MgNi2Zn (Fm-3m) by r²SCAN -> energy of formation -0.17 eV per atom
In4BAs5 (I-4) by mBEEF -> energy of formation -0.21 eV per atom